Simulation summary

* Hg2Pb3S6Sn (P3m1): DFT-r2SCAN volume of the conventional unit cell 291.3 Å³, number of atoms in the cell 12
* GeSiTi2 (Pm): PET-MAD-S 1.6 (machine-learned potential) unit cell volume 61.60 Å³, number of formula units Z 1
* Rb2N2O3S3 (Pm): DFT-PBEsol unit cell volume (Z = 1) 217.9 Å³
* C3Nb2Ta2 (C2/m): PET-MAD-S 1.6 (machine-learned potential) conventional cell volume 175.4 Å³, number of atoms in the cell 14, volume per atom 12.53 Å³
* Th3P4-type Sb4Th3: DFT-r2SCAN volume of the unit cell (Z = 4) 848.4 Å³
* CoMnV6 (P4/mmm): DFT-r2SCAN conventional cell volume (Z = 1) 99.92 Å³
* Co2InTi2 (P4/mbm): DFT-r2SCAN conventional cell volume 144.3 Å³, number of formula units Z 2, volume per atom 14.43 Å³
* Al7Cr (Fm-3m): DFT-r2SCAN volume of the unit cell 497.6 Å³, number of atoms in the cell 32, volume per atom 15.55 Å³